- Bi3AsS3 [P21/m]: r²SCAN+rVV10 formation energy -0.27 eV/atom
- Mg6HfS8 [Fm-3m]: HSE formation energy -1.61 eV/atom
- CaLaCuZn [F-43m]: r²SCAN formation energy -0.20 eV/atom
- Ag6Sn [R-3m]: r²SCAN formation energy 0.04 eV/atom
- SrSn4 [Imma]: r²SCAN formation energy -0.27 eV/atom
- K2MgSn [P63/mmc]: r²SCAN formation energy -0.24 eV/atom
- TiMnS8 [P422]: GGA-PBEsol formation energy -0.47 eV/atom
- HgWO4 [I41/a]: GGA-PBEsol formation energy -1.53 eV/atom; vs experiment: HgWO4 (C2/c): formation enthalpy -937 kJ/mol (298 K)
- ErY2In3Te6 [C2/m]: r²SCAN+rVV10 formation energy -1.14 eV/atom
- Gd5Pt2In4 [Pbam]: r²SCAN formation energy -0.90 eV/atom
- NbCo3 [P63mc]: GGA-PBEsol formation energy -0.13 eV/atom; vs experiment: NbCo3 (phase not stated): formation enthalpy -14.1 kcal/mol (298 K)
- Ni2Pd2Pt5 [I4/mmm]: r²SCAN formation energy -0.08 eV/atom
- Sc3Rh4 [R-3]: r²SCAN formation energy -0.93 eV/atom
- CdHg3SeTe3 [Amm2]: r²SCAN+SOC formation energy -0.33 eV/atom
- Sr2CuAgN [P4/mmm]: r²SCAN formation energy -0.35 eV/atom
- As2Se2S [C2/m]: r²SCAN+rVV10 formation energy -0.11 eV/atom
- Li2Ti6O13 [C2/m]: r²SCAN formation energy -3.17 eV/atom
- Sr2MgP2 [Cmc21]: r²SCAN formation energy -1.24 eV/atom
- Mg6Zn5In [P2/m]: r²SCAN formation energy -0.06 eV/atom
- Ti2GeWN6 [Ibca]: r²SCAN formation energy -0.77 eV/atom
- Bi8PdRh3 [C2/m]: PET-MAD-S 1.6 (machine-learned potential) formation energy -0.13 eV/atom
- Zr4PtCu [I422]: MACE-MPA-0 (machine-learned potential) formation energy -0.45 eV/atom
- BaHf(PO4)2 [P-3]: r²SCAN formation energy -3.10 eV/atom
- Tb2Ir2Ge [C2/c]: r²SCAN formation energy -0.97 eV/atom